Calculated properties

Tm3Ni6Ga2 (Im-3m) by DFT-r2SCAN → resistivity rise at 300 K 0.36 % per K, resistivity at 77 K 13 μΩ cm, resistivity of 8nm wire along best of three axes at 300 K 110 μΩ cm, current weighted mean free path at 300 K 4.4 nm, Drude lifetime at 300 K 13 fs, electronic thermal conductivity by Wiedemann Franz at 300 K 9.7 W/(m K)
Sr-In compound Sr3In5 (Cmcm) by DFT-r2SCAN → resistivity rise at 300 K 0.34 % per K, resistivity at 77 K 8.8 μΩ cm, resistivity of 8nm wire along best of three axes at 300 K 42 μΩ cm, current weighted mean free path at 300 K 10 nm, Drude lifetime at 300 K 18 fs, electronic thermal conductivity by Wiedemann Franz at 300 K 17 W/(m K)
Li-Ag-In compound Li2AgIn (F-43m) by DFT-r2SCAN → resistivity rise at 300 K 0.37 % per K, resistivity at 77 K 1.4 μΩ cm, resistivity of 8nm wire along best of three axes at 300 K 20 μΩ cm, current weighted mean free path at 300 K 13 nm, Drude lifetime at 300 K 11 fs, electronic thermal conductivity by Wiedemann Franz at 300 K 92 W/(m K)